{"formula": "cubic calcium scandate", "sg": "Fd-3m", "case": "substitutional lithium impurity at the calcium site (Li_Ca)", "xc": "DD-RSH-CAM", "remark": "further charges may be stable", "transition level below conduction band (+1/0) [eV]": 6.04, "transition level above valence band (0/-1) [eV]": 2.11, "transition level below conduction band (0/-1) [eV]": 5.28}
{"formula": "triclinic Ca4TiN4", "sg": "P-1", "case": "calcium-on-titanium antisite defect (Ca_Ti)", "xc": "r2SCAN with HSE06 band edges", "remark": "further charges may be stable", "transition level below conduction band (+3/+2) [eV]": 2.34, "transition level above valence band (+2/-1) [eV]": 0.89, "transition level below conduction band (+2/-1) [eV]": 1.59, "transition level above valence band (-1/-2) [eV]": 1.03, "transition level below conduction band (-1/-2) [eV]": 1.45}
{"formula": "chalcopyrite ZnSnN2", "sg": "I-42d", "case": "N vacancy", "xc": "r2SCAN with HSE06 band edges", "transition level below conduction band (+1/0) [eV]": 0.01}
{"formula": "beta-SbO2", "sg": "C2/c", "case": "N on O's site, site 8f at 0.09 0.09 0.97", "xc": "HSE06 hybrid DFT", "transition level below conduction band (+1/0) [eV]": 3.47, "transition level above valence band (0/-1) [eV]": 1.08, "transition level below conduction band (0/-1) [eV]": 2.43}